Simulation summary

compound & theory & remark & result \\
\hline
PdCoO2(0001)/Al5C3N(0001) interface & r2SCAN+rVV10 with HSE06 band edges & this method failed a lab check: a barrier's change between two metals on one substrate & electron barrier 0.703 eV; hole barrier 1.60 eV \\
Y4C5(010)/Y2Ge2O7(101) interface & r2SCAN+rVV10 with HSE06 band edges & this method failed a lab check: a barrier's change between two metals on one substrate & electron barrier 1.00 eV; hole barrier 4.83 eV \\
amorphous Ba0.6Al0.4O0.73N0.31 on GaN & r2SCAN with hybrid band edges & a learned potential made the glass; this method failed a lab check: barrier for electrons & electron barrier 0.564 eV \\
Ge(111) covered by Hf2Pd & r2SCAN with HSE06 band edges & this method failed its lab check & electron barrier 0.34 eV; hole barrier 0.31 eV \\
amorphous Hf0.8La0.2O1.9/GaN heterojunction & r2SCAN with hybrid band edges & a learned potential made the glass; this method failed a lab check: barrier for electrons & electron barrier 1.92 eV \\
Si(111) covered by YSi & r2SCAN with HSE06 band edges & this method failed its lab check & electron barrier 0.44 eV; hole barrier 0.68 eV \\
1T-TaS2 contact to 1L SnS & r2SCAN+rVV10 with HSE06 band edges & this method failed a lab check: a barrier's change between two contacts, against spectra & electron barrier 1.80 eV; hole barrier 0.337 eV \\
CdS(000-1) covered by PtGe & r2SCAN with HSE06 band edges & this method failed a lab check: a barrier's change between two contacts on one III–V crystal; this method failed a lab check: a barrier's change between two nitrides or other such compounds on Si or Ge & electron barrier 0.39 eV; hole barrier 1.77 eV \\
NiSb on ZnTe(001) & r2SCAN with HSE06 band edges & this method failed a lab check: a barrier's change between two contacts on one III–V crystal; this method failed a lab check: a barrier's change between two nitrides or other such compounds on Si or Ge & electron barrier 1.45 eV; hole barrier 0.51 eV \\
ZnSe(110) covered by VRh3 & r2SCAN with HSE06 band edges & this method failed its lab check & electron barrier 0.92 eV; hole barrier 1.37 eV \\
Ge(110) covered by ZrW2 & r2SCAN with HSE06 band edges & this method failed its lab check & electron barrier 0.39 eV; hole barrier 0.26 eV \\
BaF2(111)/TiAl(101) interface & r2SCAN+rVV10 with HSE06 band edges & - & electron barrier 2.50 eV \\